Computed values

compound	space group	case	method	remark	result
Ti$_{3}$CoPd$_{2}$	#123	-	DFT (r2SCAN)	-	width of hyperbolic range 0.00 eV; mean interband ε2 from 800 to 2500 nm 42
Sb$_{2}$Ga$_{2}$SSe$_{5}$	#164	-	r2SCAN+D3(BJ)	-	volume 24 Å³/atom
LaNiRhGaSb	P4/nmm	-	DFT (r2SCAN)	-	mean Bader basin volume (La) 21.4 Å³; mean Bader basin volume (Ni) 16.4 Å³; mean Bader basin volume (Rh) 19.6 Å³; mean Bader basin volume (Ga) 16.9 Å³; mean Bader basin volume (Sb) 22.1 Å³
largely disordered Ta$_{3}$Ba gate electrode on a-HfO$_{2}$	-	-	r2SCAN with HSE06 band edges	a learned potential made the glass; doubtful	hole barrier 4.611 eV
chalcopyrite AgGaS$_{2}$	#122	-	phonons at Γ and the response to a field (r2SCAN)	-	static permittivity, as AMSET was given it 9.0; polar phonon's effective energy 37 meV
MgTaRu$_{2}$	#123	-	DFT (r2SCAN)	-	nearest neighbours (Ta–Ru) 2.67 Å; nearest neighbours (Mg–Ru) 2.75 Å
CaHN	#107	-	PBEsol+D3	-	volume 11 Å³/atom
Bi3B5O12	Pnma	interstitial H	hybrid DFT (HSE06)	-	transition level above valence band (+1/-1) 3.24 eV; transition level below conduction band (+1/-1) 1.46 eV
Y$_{5}$AlGe$_{5}$	#63	-	DFT (r2SCAN)	-	formation energy -0.9 eV/atom
rock-salt MgSe	#225	Br replacing Se	hybrid DFT (HSE06)	further charges may be stable	transition level above valence band (+1/0) 2.64 eV; transition level below conduction band (+1/0) 0.01 eV
SnSiO$_{4}$	#65	under 10 GPa pressure	GW (G0W0@HSE06)	-	calculated smallest direct gap 5.677 eV
rhombohedral Tl2MgGeCl6	R-3	-	hybrid DFT (HSE06)	-	calculated least direct gap 4.37 eV; calculated band gap with spin-orbit coupling 4.14 eV; calculated least direct gap with spin-orbit coupling 4.34 eV